Computed values

Formula; Space group; Functional; Cell volume V (hexagonal axes, 60 atoms) [Å³]; Volume per atom [Å³]
Sn2Zn4SiGeO12; R3; rigid-ion Morse (force field); 602.2; 10.04